{"compound": "Zr6Ni2N", "space_group": "C2/m", "method": "r2SCAN meta-GGA", "stiffness matrix element C44 [GPa]": 57.2, "stiffness matrix element C55 [GPa]": 46.1, "stiffness matrix element C66 [GPa]": 58.5, "stiffness matrix element C15 [GPa]": 9.5, "stiffness matrix element C25 [GPa]": 10.9, "stiffness matrix element C35 [GPa]": -1.0}
{"compound": "rhombohedral GaSb₃(PO₄)₆", "space_group": "R3", "method": "r2SCAN meta-GGA", "stiffness matrix element C11 [GPa]": 139, "stiffness matrix element C12 [GPa]": 18.4, "stiffness matrix element C13 [GPa]": 53.6, "stiffness matrix element C33 [GPa]": 119, "stiffness matrix element C44 [GPa]": 58.4, "stiffness matrix element C14 [GPa]": -7.9}